Q: What does DFT (LDA) give for Ir1 W1 [P4/nmm]?
A: The cell volume is 58.67 Å³ and the number of formula units Z is 2.

Task: estimate the DFT-PBEsol result for RbSrSb [P4/nmm].
Answer: volume of the conventional unit cell (Z = 2) 265.6 Å³

Q: What does r²SCAN+rVV10 give for BaNiO2 [Cmcm]?
A: The cell volume is 246.9 Å³ and the number of atoms in the cell is 16.

Task: estimate the PET-OMAD-S (machine-learned potential) result for Ge2 Mo1 Si2 W1 [Cmmm].
Answer: conventional cell volume 169.2 Å³, number of formula units Z 2 and volume per atom 14.10 Å³

Task: estimate the DFT-r2SCAN result for cubic BaFeO3 [Pm-3m].
Answer: unit-cell volume (Z = 1) 61.21 Å³

Q: What does EAM (force field) give for CoNi4Al5 [P3m1]?
A: The unit cell volume is 125.9 Å³, the number of formula units Z is 1 and the volume per atom is 12.59 Å³.

Task: estimate the r²SCAN+D3(BJ) result for WIr2 [C2/m].
Answer: volume of the conventional unit cell 174.2 Å³ and number of atoms in the cell 12

Task: estimate the DFT-r2SCAN result for O1 Sc3 [R-3c].
Answer: unit cell volume (hexagonal axes, Z = 6) 426.5 Å³

Task: estimate the optB88-vdW result for C15 TaCr2.
Answer: cell volume V (Z = 8) 330.5 Å³

Q: What does PET-OMAD-S (machine-learned potential) give for Cu [Fm-3m]?
A: The conventional cell volume (4 atoms) is 45.27 Å³.

Task: estimate the DFT-r2SCAN result for La3NiGa [C2/m].
Answer: cell volume V 524.4 Å³ and number of atoms in the cell 20

Task: estimate the PET-OMat-S (machine-learned potential) result for Ag2 Ba1 O2 [I4_1/amd].
Answer: unit cell volume (20 atoms) 386.5 Å³

Task: estimate the DFT-r2SCAN result for Sb2 Sn1 Sr2 [P4/mbm].
Answer: unit cell volume (Z = 2) 328.2 Å³

Task: estimate the DFT-r2SCAN result for WAg [Cmmm].
Answer: unit-cell volume (Z = 2) 66.20 Å³

Task: estimate the DFT-r2SCAN result for Al1 Co4 Ge1 In2 [Pmmm].
Answer: cell volume (8 atoms) 107.3 Å³

Q: What does r²SCAN+rVV10 give for Br5 In1 Yb2 [I4/mcm]?
A: The cell volume V (32 atoms) is 905.0 Å³.